Computed values

Q: What does r²SCAN give for Y4NiCu3 [Pmm2, No. 25]?
A: The E_form is -0.3 eV atom⁻¹.

Q: What does r2SCAN+rVV10 give for CH3NH3Na2InSi(BF4)2F6 [R3m]?
A: The bulk elastic modulus is 27 GPa.

Task: estimate the r2SCAN+rVV10 result for C12H32Cl2MgN4O6 [P-1, No. 2].
Answer: distance to the convex hull 122 meV atom⁻¹, cohesive energy per atom 4.17 eV atom⁻¹ and ρ 1.39 g cm⁻³

Q: What does HSE give for ScP3O9 [Cc]?
A: The ε_inf is 2.53, the RI is 1.59, the double refraction is 0.021, the sub-bandgap reflectance is 0.052 and the αel is 13.9 Å³ per formula unit.

Q: What does r²SCAN give for PbZr2O2 [I4/mmm, No. 139]?
A: The real permittivity ε′ at 633 nm is 6.8 and the imaginary permittivity ε″ at 633 nm is 8.0.

Task: estimate the r²SCAN result for the (11-20) Sc2Zr3Zn2 surface [R3m, No. 160] (4.8 Å film).
Answer: E_surf 1.5 J m-2

Q: What does r²SCAN give for Pb substituting for Hf (site 2 of 2) in Hf3Ti4N7 [R-3m] (16.7% Pb)?
A: The volumetric strain based on volume per atom is 6.059 %.

Q: What does r2SCAN+rVV10 give for Rb2US2Cl4 [C2/m, No. 12]?
A: The Cl NQCC (absolute value) is 9.83 MHz and the highest NQR transition frequency for Cl is 5.61 MHz.

Q: What does HISS give for CsMnBiCl6 [P312]?
A: The me* is 1.17 m₀.

Q: What does r²SCAN give for Sc8PdZn2 [C2/m, No. 12]?
A: The ρλ product along the least favorable axis is 33.7 ×10⁻¹⁶ Ω m² and the transport spin polarization is -4 %.

Q: What does r2SCAN+rVV10 shifted to the HSE06 gap give for Tl3TmSb2Se6 [C2/m, No. 12] (remark: 4f levels left out)?
A: The computed optical absorption onset relative to Eg is 0.52 eV, the direct absorption edge (α = 10 μm⁻¹) is 1.88 eV, the linear absorption coefficient (direct transitions, 589 nm) is 18 per μm and the theoretical maximum power conversion efficiency of a 0.5 μm thick solar cell from direct absorption is 19.3 %.

Task: estimate the GGA-PBEsol result for ErNiGa4 [Cmcm].
Answer: bulk elastic modulus 102 GPa

Task: estimate the r²SCAN result for YFeRh4Ga2 [P4/mmm, No. 123].
Answer: C_abs/V of a small sphere in water (400–700 nm) 10 μm²/μm³ and C_abs/V of a small sphere in water (700–1350 nm) 3.8 μm²/μm³

Task: estimate the r²SCAN result for La2MgRh4Sb3 [P-4m2, No. 115].
Answer: interband ε2 at 0.5 eV 58, interband ε2 at 0.75 eV 43, interband ε2 at 1 eV 28, interband ε2 at 1.25 eV 22, interband ε2 at 1.5 eV 15 and interband ε2 at 2 eV 15

Q: What does r²SCAN give for Hf3TaN2 [Cmcm, No. 63]?
A: The plasma energy is 4.14 eV, the Fermi velocity vF (rms) is 5.30 ×10⁵ m/s, the figure of merit ρ0λ is 15.7 ×10⁻¹⁶ Ω m², the smallest principal plasma frequency is 3.18 eV, the largest principal plasma frequency is 5.55 eV and the ρ × λ (best axis) is 8.78 ×10⁻¹⁶ Ω m².

Q: What does r²SCAN give for Mg6AuGa2 [P-62m]?
A: The Fermi-level DOS projected onto Au 5d orbitals (per eV per Au atom) is 0.029, the Fermi-level DOS projected onto Ga 4s orbitals (per eV per Ga atom) is 0.043 and the Fermi-level DOS projected onto Ga 4p orbitals (per eV per Ga atom) is 0.77.